DFT (PBEsol) gives a neutral Zr-on-Pt antisite in ZrCoPt2 (I4/mmm) (36-atom cell) a N(E) within ~0.4 eV of EF of 0.754 states/eV per atom, an electron spin polarization in an energy window around EF of -45.54 %, a total magnetic moment per cell of 9.977 μ_B and a maximum atom-resolved spin moment of 1.312 μ_B.

HSE12s predicts that ordered PtCo₂Al₀.₅Ga₂.₅ (#139) has a N(E) within ~0.4 eV of EF of 0.203 states/eV per atom.